Computed values

Crystal & Symmetry & Method & Unit cell volume (hexagonal axes, 12 atoms) [Å³] \\
\hline
KNaBr2 & R-3m & r²SCAN+rVV10 & 360.7 \\